Computed values

With r2SCAN+D4, we obtain for La$_3$Si$_2$ (P4/mbm) a volume of the unit cell (Z = 2) of 279.4 Å³.
Calculations on O$_2$Zr (Pbcn) with optB88-vdW yield a volume of the unit cell (Z = 4) of 150.0 Å³ and a volume per atom of 12.50 Å³.
With SCAN, we obtain for MoSSc$_2$ (R$\bar{3}$m) a volume of the unit cell (hexagonal axes, Z = 3) of 223.2 Å³.
With GGA-PBEsol, we obtain for Cs$_3$Pd$_6$Se$_8$ (Amm2) a volume of the unit cell of 1006 Å³ and a number of formula units Z of 2.
With GGA-PBEsol, we obtain for MoTi3NbN5 (I4mm) a volume of the unit cell of 193.8 Å³, a number of formula units Z of 2 and a volume per atom of 9.691 Å³.
Calculations on Ga2GeBi (I-42d) with r2SCAN+rVV10 yield a volume of the unit cell of 428.0 Å³ and a number of formula units Z of 4.
Calculations on CsUTe2F (P21/m) with r2SCAN+rVV10 yield a volume of the unit cell (10 atoms) of 365.1 Å³.
With GGA-PBE, we obtain for As$_3$Ga$_2$In (I$\bar{4}$m2) a volume of the unit cell of 308.9 Å³, a number of formula units Z of 2 and a volume per atom of 25.74 Å³.
Calculations on Al$_8$Cr$_4$Y (I4/mmm) with r²SCAN yield a volume of the unit cell of 421.7 Å³ and a number of atoms in the cell of 26.
With GGA-PBEsol, we obtain for CdMgSTe (P3m1) a volume of the unit cell of 114.1 Å³ and a number of formula units Z of 1.
With CHGNet 0.3.0 (machine-learned potential), we obtain for CdGaInO$_4$ (R3m) a volume of the unit cell (hexagonal axes, 21 atoms) of 280.4 Å³.
Calculations on AuClCs$_2$I$_2$Rb$_2$ (P2/m) with r²SCAN yield a volume of the unit cell of 388.0 Å³ and a number of formula units Z of 1.
With r2SCAN+U+rVV10, we obtain for Cl$_6$K$_2$V (I4/mmm) a volume of the unit cell (18 atoms) of 446.0 Å³ and a volume per atom of 24.78 Å³.
Calculations on Ga$_2$InN$_3$ (Cmc2$_1$) with r2SCAN+rVV10 yield a volume of the unit cell of 300.5 Å³ and a number of atoms in the cell of 24.
With r²SCAN, we obtain for Ba$_2$In$_3$LaO$_2$Sc$_4$ (I4/mmm) a volume of the unit cell (Z = 2) of 606.2 Å³ and a volume per atom of 25.26 Å³.
With PET-OMat-S+D3(BJ) (machine-learned potential), we obtain for PbFCl-type BaFI a volume of the unit cell of 173.6 Å³, a number of formula units Z of 2 and a volume per atom of 28.94 Å³.